DFT results

* HfSi2C2Sn (P3m1): PET-MAD-S 1.6 (machine-learned potential) volume of the unit cell (6 atoms) 90.23 Å³